Computed values

Calculations on wurtzite ZnTe (space group P6_3mc) with DFT-r2SCAN yield a unit cell volume (Z = 2) of 114.3 Å³. Calculations on Zr3TaRu4 (space group R-3m) with DFT-r2SCAN yield a cell volume V (hexagonal axes) of 404.4 Å³ and a number of formula units Z of 3. Calculations on Y4Mo4O11 (space group Pbam) with r2SCAN+U yield a cell volume V (Z = 4) of 1000 Å³. Calculations on HgTl4P4Te (space group R3m) with r2SCANh+SOC yield a conventional cell volume (hexagonal axes, Z = 3) of 850.8 Å³. With DFT-PBEsol, we obtain for monoclinic NiWO4 a cell volume V of 124.4 Å³ and a number of atoms in the cell of 12. Calculations on In4As3P (space group Pm-3m) with DFT-HSE06 yield a unit cell volume of 178.6 Å³, a number of formula units Z of 1 and a volume per atom of 22.33 Å³. Calculations on Al2Ga2P3As (space group Amm2) with DFT-r2SCAN yield a volume of the conventional unit cell of 338.3 Å³ and a number of formula units Z of 2. Calculations on B3AsO6 (space group R3) with DFT-r2SCAN yield a volume of the unit cell (hexagonal axes) of 352.2 Å³ and a number of formula units Z of 3. With SevenNet-l3i5+D3(BJ) (machine-learned potential), we obtain for KLiSbNbO6 (space group R3) a volume of the unit cell (hexagonal axes) of 362.7 Å³ and a number of atoms in the cell of 30. Calculations on Au2Ni3Sn2 (space group R-3m) with DFT-r2SCAN yield a conventional cell volume (hexagonal axes) of 329.8 Å³ and a number of atoms in the cell of 21. Calculations on Fe2Ni6Ga (space group C2/m) with DFT-r2SCAN yield a unit-cell volume (18 atoms) of 200.2 Å³. With DFT-PBEsol, we obtain for Cr2AlC MAX phase (space group P6_3/mmc) a volume of the conventional unit cell of 86.25 Å³, a number of formula units Z of 2 and a volume per atom of 10.78 Å³. Calculations on MgAl2HfO6 (space group R3) with DFT-PBEsol yield a conventional cell volume (hexagonal axes, Z = 3) of 292.1 Å³. Calculations on YCuBC (space group P4/nmm) with SevenNet-0 (machine-learned potential) yield a unit-cell volume (Z = 2) of 101.5 Å³ and a volume per atom of 12.69 Å³. Calculations on Cd4SeS2Te (space group Pm) with Stillinger-Weber (force field) yield a volume of the conventional unit cell of 221.0 Å³ and a number of formula units Z of 1. With DFT-r2SCAN, we obtain for Hf3CuBe5 (space group P-62m) a unit cell volume of 241.6 Å³, a number of formula units Z of 2 and a volume per atom of 13.42 Å³. With r2SCAN+rVV10, we obtain for K2NaGaSb2 (space group Ibam) a volume of the conventional unit cell of 766.6 Å³ and a number of formula units Z of 4. Calculations on KPu2O7 (space group Pm) with r2SCAN+U yield a cell volume (Z = 1) of 185.4 Å³ and a volume per atom of 18.54 Å³. Calculations on Ga2S3 (space group R-3c) with DFT (LDA) yield a unit cell volume (hexagonal axes) of 528.7 Å³ and a number of atoms in the cell of 30. With MACE-MPA-0 (machine-learned potential), we obtain for Mn3WB8 (space group Fmmm) a cell volume V (48 atoms) of 369.0 Å³. With r2SCAN+rVV10, we obtain for C8H12Br2Se (space group C2/c) a unit-cell volume of 959.6 Å³ and a number of formula units Z of 4. Calculations on Mg7CdO8 (space group Pmmm) with DFT-PBEsol yield a unit cell volume (16 atoms) of 158.1 Å³. Calculations on MgZn3STe3 (space group Amm2) with DFT-r2SCAN yield a unit cell volume of 436.3 Å³ and a number of atoms in the cell of 16. Calculations on Rb4BiSnI3 (space group P-3m1) with r2SCAN+rVV10 yield a volume of the unit cell (Z = 2) of 801.5 Å³ and a volume per atom of 44.53 Å³. With r2SCAN+rVV10, we obtain for PdSn4 (space group Ccce) a volume of the conventional unit cell (20 atoms) of 476.5 Å³. Calculations on KBS2O8 (space group P1) with DFT-r2SCAN yield a volume of the conventional unit cell (Z = 1) of 152.5 Å³ and a volume per atom of 12.71 Å³. Calculations on Cs2MnI6 (space group Fm-3m) with DFT-HSE06 (remark: doubtful: the cell isn't fully relaxed) yield a unit cell volume (36 atoms) of 1567 Å³ and a volume per atom of 43.53 Å³. With MACE-MPA-0 (machine-learned potential), we obtain for Cd5ZnS5Te (space group P3m1) a unit cell volume of 321.7 Å³, a number of atoms in the cell of 12 and a volume per atom of 26.81 Å³. With rVV10, we obtain for GeIBr (space group C2/m) a volume of the unit cell of 402.3 Å³ and a number of formula units Z of 4. Calculations on LiBa2AlSi2 (space group Ibam) with DFT-r2SCAN yield a unit cell volume of 638.6 Å³ and a number of atoms in the cell of 24. Calculations on MgCdSn2Si4O12 (space group C2) with MACE-MPA-0 (machine-learned potential) yield a conventional cell volume (40 atoms) of 508.6 Å³. With DFT-PBE, we obtain for ScTaO4 (space group Cmc2_1) a unit cell volume of 313.4 Å³ and a number of formula units Z of 4.